Formula; Space group; Case; measured; Theory; Result
SrCaMg; P4/nmm; -; -; DFT (r2SCAN); "E above hull 82 meV atom⁻¹; atomization energy per atom 1.85 eV per atom; electronic DOS g(EF) 1.02 per eV per atom; bare Sommerfeld coefficient 7.20 mJ/(mol K²); mass per unit volume 2.03 g/cm³"
trigonal IrRu4Ag3; P3m1, #156; using the IrCo4Ag3 cell parameters; -; PBEsol+DMFT; electronic specific-heat coefficient γ 12.320 mJ/(mol K²)
tetragonal Y4RuCo; I422, #97; -; -; PBEsol+DMFT; electronic specific-heat coefficient γ 19.836 mJ/(mol K²)
β-brass (CuZn); Pm-3m; -; heat capacity 49.2 J/(mol K) (298 K); DFT (PBEsol); "direction-averaged CLTE at room temperature 18.19 ppm/°C; overall Grueneisen parameter (T = 300 K) 2.370; CP(T = 300 K) 49.68 J/(mol K); absolute entropy at 298.15 K 72.58 J/(mol K)"
triclinic NaC3H2O3N3·H2O; P-1, #2; -; -; r2SCAN+rVV10; "50 K vibrational entropy 15 J/(mol K); 100 K vibrational entropy 54 J/(mol K); 200 K vibrational entropy 126 J/(mol K); 298 K vibrational entropy 188 J/(mol K); 600 K vibrational entropy 339 J/(mol K); 1000 K vibrational entropy 484 J/(mol K)"
monoclinic Y2Cr2C3; C2/m, #12; -; -; DFT (r2SCAN); "isochoric heat capacity CV at T = 50 K 18.2 J/(mol K); isochoric heat capacity CV at T = 100 K 56.7 J/(mol K); isochoric heat capacity CV at T = 200 K 108.5 J/(mol K); isochoric heat capacity CV at T = 298 K 135.8 J/(mol K); isochoric heat capacity CV at T = 600 K 163.1 J/(mol K); isochoric heat capacity CV at T = 1000 K 170.1 J/(mol K)"
Zn2SiO4-III; -; -; Zn2SiO4 (R-3): heat capacity 29.48 cal/(mol K) (single crystal, 298.15 K); r2SCAN+rVV10, quasi-harmonic to first order, at constant pressure, with the electrons' part, if any; r2SCAN-calculated heat capacity Cp at room temperature 122.5 J/(mol K)
tetragonal YScMg; P4/nmm, #129; -; -; DFT (r2SCAN); "E above hull 71 meV atom⁻¹; atomization energy per atom 3.29 eV per atom; electronic DOS g(EF) 0.67 per eV per atom; bare Sommerfeld coefficient 4.71 mJ/(mol K²); mass per unit volume 3.22 g/cm³"